DFT results

With r2SCAN+rVV10, we obtain for AgInAl4Se8 (C2) (remark: without LO-TO splitting) a highest phonon wavenumber at q = 0 (without LO–TO splitting) of 402 cm^-1.
Calculations on K₃WO(SH)S₃ (Pmn2₁, #31) with r2SCAN+rVV10 yield an energy above the convex hull of 0.0 meV atom⁻¹, a cohesion energy of 4.18 eV atom⁻¹, a crystallographic density Dx of 3.06 g/cm³ and a ΔEf with SOC of -1.309 eV atom⁻¹.
Calculations on PdGeSe (P2₁/c, #14) with r2SCAN meta-GGA yield a cell volume per atom of 19.3 Å^3/atom.
Calculations on lanthanum iridium palladium boride (La₂Ir₃Pd₂B₄) (Fmmm, #69) with r2SCAN meta-GGA (remark: metallic, and in good metals electrons carry most of the heat) yield a Pugh's ratio B/G of 2.71, a vl of 4.99 km/s, a shear wave velocity of 2.48 km/s, a vm of 2.78 km/s, a Debye characteristic temperature of 338 K and a minimum phonon thermal conductivity of 0.92 W/(m K).
Calculations on a Hᵢ center in chalcostibite CuSbS₂ (under the most favorable growth conditions for the defect) with r2SCAN+rVV10 with HSE06 band edges yield a ΔEf(q = +1) with the Fermi energy at the VBM of 0.66 eV, a ΔEf(q = 0) with the Fermi energy at the VBM of 2.04 eV and a ΔEf(q = -1) with the Fermi energy at the VBM of 2.78 eV.
With r2SCAN meta-GGA, we obtain for dyscrasite (Ag₃Sb) (Pmm2, #25) a shear modulus G of 16.2 GPa, an E-modulus of 45.6 GPa, a Poisson's ratio of 0.41, a crystallographic density Dx of 9.38 g/cm³, a hydrostatic bulk modulus of 80.1 GPa and a universal anisotropic index of 1.7. In experiments on it, the density is 9.74 g/cm³ (dyscrasite).
With r2SCAN meta-GGA, we obtain for Ag₃OF (C2/m, #12) a threshold photon energy ħω_ib for interband absorption of 0.54 eV, an opaque-surface solar absorptance α_sol of 73 %, a fraction of daylight transmitted by a 10-nm-thick film of 60 %, a width of the hyperbolic region of 0.00 eV and an average interband contribution to Im(ε) in the 800–2500 nm range of 2.4.
Calculations on free holes in CoPSe (P2₁/c, #14) with r2SCAN+SOC (remark: The undoped crystal's own electrons and holes change the coefficient by 10 μV/K or more up to 10¹⁹ per cm³ at 600 K and up to 10²⁰ at 900 K, and the second set's often at heavier doping and lower temperature too. Those values hang on the gap, and on giving electrons and holes the same relaxation time. r2SCAN usually makes a gap too narrow. HSE06 gives these bands a gap of 0.92 eV) yield a max. power factor/τ (T = 300 K) of 5.6 ×10¹⁰ W/(m K² s), a max. power factor/τ (T = 600 K) of 15 ×10¹⁰ W/(m K² s) and a max. power factor/τ (T = 900 K) of 25 ×10¹⁰ W/(m K² s).